Compound	Space group	Case	Theory	Remark	Result
MnCrNbO6	P42nm	-	r2SCAN meta-GGA	-	volume 10 Å³/atom
Sc12GaAl3	P4/mmm	-	r2SCAN meta-GGA	-	electrons outside the atoms per formula unit 1.62
Sr3Ga3Ge2NbO14	P321	conduction electrons	r2SCAN + SOC	-	highest power factor over relaxation time (300 K) 6.4 ×10¹⁰ W/(m K² s); highest power factor over relaxation time (600 K) 14 ×10¹⁰ W/(m K² s); highest power factor over relaxation time (900 K) 18 ×10¹⁰ W/(m K² s)
FeNi3(111) (Pm-3m) on top of Ge4As2Te7(0001) (R-3m)	-	-	r2SCAN+rVV10	this method failed a lab check: work of separation	work of separation 1.59 J/m²
V3WFe2	Cmmm	-	r2SCAN meta-GGA	-	elastic constant (C44) 87.0 GPa; elastic constant (C55) 85.6 GPa; elastic constant (C66) 109 GPa
Gd3Sc5O12	Ia-3d	-	r2SCAN meta-GGA	-	distance to the next valence band of its spin 0.00 eV
Y3Ag2Ga	P-3m1	-	r2SCAN meta-GGA	-	formation energy -0.4 eV/atom
LaAc2P3	Immm	-	r2SCAN+rVV10	-	energy above hull 10 meV/atom; cohesive energy 5.52 eV/atom; density 6.33 g/cm³; formation energy with spin-orbit coupling -1.760 eV/atom
LiF(100) (Fm-3m)/Cu2CdSnS4(001) (I-42m) heterostructure	-	-	r2SCAN+rVV10 with HSE06 band edges	-	valence offset (film less substrate) -4.31 eV; conduction offset (film less substrate) 6.47 eV
Sm3NbO4S3	Pna21	-	r2SCAN meta-GGA	-	mean electron effective mass 13.00 m_e
La2TeO6	P212121	-	r2SCAN meta-GGA	signs depend on the cell's orientation	Pockels coefficient (r63) 0.94 pm/V; Pockels coefficient (r52) 0.11 pm/V; Pockels coefficient (r41) 0.02 pm/V
calcium diantimonide	P21/m	-	r2SCAN+rVV10	-	colour CIELAB (L*) 79; colour CIELAB (a*) 1; colour CIELAB (b*) 2; colour CIELAB (C*) 2
RbAg2SbS4	I-42m	-	r2SCAN+rVV10 shifted to the HSE06 gap	-	calculated onset above band gap 1.10 eV; onset of direct absorption at 10 per μm 2.69 eV; direct absorption at 589 nm 0.00 per μm; efficiency of an ideal solar cell 0.5 μm thick by direct absorption 6.2 %
PdPtCuIn	Pmmm	-	r2SCAN meta-GGA	-	permittivity at 633 nm (ε1) -6.6; permittivity at 633 nm (ε2) 18
SrPb2US6	R3	-	r2SCAN shifted to the HSE06 gap + SOC	-	calculated onset above band gap 0.12 eV; onset of direct absorption at 10 per μm 2.48 eV; direct absorption at 589 nm 5.5 per μm; efficiency of an ideal solar cell 0.5 μm thick by direct absorption 22.8 %
NiAu3O6	P3121	-	r2SCAN+U	-	volume 17 Å³/atom
Ti3SnO7	P21/m	hole-type charge carriers	r2SCAN + SOC	-	highest power factor over relaxation time (300 K) 12 ×10¹⁰ W/(m K² s); highest power factor over relaxation time (600 K) 18 ×10¹⁰ W/(m K² s); highest power factor over relaxation time (900 K) 20 ×10¹⁰ W/(m K² s)
V2MoMn	Fm-3m	-	r2SCAN + SOC	-	spin magnetisation 0.10 T
ZrPd6Cu	P4/mmm	-	r2SCAN meta-GGA	-	quadrupole coupling size (Cu) 2.70 MHz; highest NQR line (Cu) 1.35 MHz
magnesium tin nitride	Pna21	-	r2SCAN meta-GGA	signs depend on the cell's orientation	second-harmonic coefficient (d31) -2.85 pm/V; second-harmonic coefficient (d33) -1.74 pm/V; second-harmonic coefficient (d32) -0.71 pm/V
YMg2In3(100) surface	Cmmm	-	r2SCAN meta-GGA	-	work function 3.8 eV
Hg3Zn2Se2Te3	Cm	neutral missing Zn atom (next to 2 Se and 2 Te), 30-atom host supercell	vdW-DF-cx	-	calculated widest gap near the Fermi level 0.207 eV; calculated gap between filled and empty levels 0.000 eV
Al3BN2P2	P-4m2	+2.4% biaxial strain in the (001) plane	HISS	-	calculated band gap 1.8 eV
Sr2ScTaO6	R-3	-	N12	-	hole mass (harmonic mean over directions) 3.381 m_e